Computed values

Task: estimate the DFT (r2SCAN) result for LiPd$_{2}$Pb intermetallic [Fm$\bar{3}$m, #225].
Answer: imaginary part of the dielectric constant due to interband transitions at 0.5 eV 84, imaginary part of the dielectric constant due to interband transitions at 0.75 eV 23, imaginary part of the dielectric constant due to interband transitions at 1 eV 8.6, imaginary part of the dielectric constant due to interband transitions at 1.25 eV 4.5, imaginary part of the dielectric constant due to interband transitions at 1.5 eV 3.4 and imaginary part of the dielectric constant due to interband transitions at 2 eV 4.6

Q: What does DFT (r2SCAN) give for Mg$_{6}$GaSn$_{5}$ intermetallic [P2/m, #10]?
A: The imaginary part of the dielectric constant due to interband transitions at 0.5 eV is 66, the imaginary part of the dielectric constant due to interband transitions at 0.75 eV is 29, the imaginary part of the dielectric constant due to interband transitions at 1 eV is 11, the imaginary part of the dielectric constant due to interband transitions at 1.25 eV is 5.9, the imaginary part of the dielectric constant due to interband transitions at 1.5 eV is 4.0 and the imaginary part of the dielectric constant due to interband transitions at 2 eV is 16.

Task: estimate the DFT (r2SCAN) result for the iron nickel arsenide FeNi$_{6}$As [P4/mmm, #123].
Answer: imaginary part of the dielectric constant due to interband transitions at 0.5 eV 49, imaginary part of the dielectric constant due to interband transitions at 0.75 eV 41, imaginary part of the dielectric constant due to interband transitions at 1 eV 52, imaginary part of the dielectric constant due to interband transitions at 1.25 eV 56, imaginary part of the dielectric constant due to interband transitions at 1.5 eV 43 and imaginary part of the dielectric constant due to interband transitions at 2 eV 28

Task: estimate the DFT (r2SCAN) result for ScCoIn intermetallic [Cmcm, #63].
Answer: imaginary part of the dielectric constant due to interband transitions at 3 eV 16 and imaginary part of the dielectric constant due to interband transitions at 5 eV 10

Task: estimate the DFT (r2SCAN) result for the strontium calcium silicide Sr$_{2}$CaSi$_{2}$ [Immm, #71].
Answer: imaginary part of the dielectric constant due to interband transitions at 0.5 eV 4.4, imaginary part of the dielectric constant due to interband transitions at 0.75 eV 6.4, imaginary part of the dielectric constant due to interband transitions at 1 eV 8.7, imaginary part of the dielectric constant due to interband transitions at 1.25 eV 9.0, imaginary part of the dielectric constant due to interband transitions at 1.5 eV 8.4 and imaginary part of the dielectric constant due to interband transitions at 2 eV 21

Task: estimate the DFT (r2SCAN) result for Sr$_{3}$Sn$_{4}$ intermetallic [Cmcm, #63].
Answer: imaginary part of the dielectric constant due to interband transitions at 0.5 eV 29, imaginary part of the dielectric constant due to interband transitions at 0.75 eV 19, imaginary part of the dielectric constant due to interband transitions at 1 eV 17, imaginary part of the dielectric constant due to interband transitions at 1.25 eV 17, imaginary part of the dielectric constant due to interband transitions at 1.5 eV 19 and imaginary part of the dielectric constant due to interband transitions at 2 eV 22

Task: estimate the DFT (r2SCAN) result for Ba$_{2}$Al$_{4}$Ge$_{3}$Si [P$\bar{4}$m2, #115].
Answer: imaginary part of the dielectric constant due to interband transitions at 0.5 eV 22, imaginary part of the dielectric constant due to interband transitions at 0.75 eV 26, imaginary part of the dielectric constant due to interband transitions at 1 eV 15, imaginary part of the dielectric constant due to interband transitions at 1.25 eV 15, imaginary part of the dielectric constant due to interband transitions at 1.5 eV 16 and imaginary part of the dielectric constant due to interband transitions at 2 eV 18

Task: estimate the DFT (r2SCAN) result for Mg$_{3}$Pt$_{3}$CuZn$_{2}$ intermetallic [P$\bar{6}$2m, #189].
Answer: imaginary part of the dielectric constant due to interband transitions at 0.5 eV 43, imaginary part of the dielectric constant due to interband transitions at 0.75 eV 48, imaginary part of the dielectric constant due to interband transitions at 1 eV 29, imaginary part of the dielectric constant due to interband transitions at 1.25 eV 24, imaginary part of the dielectric constant due to interband transitions at 1.5 eV 23 and imaginary part of the dielectric constant due to interband transitions at 2 eV 13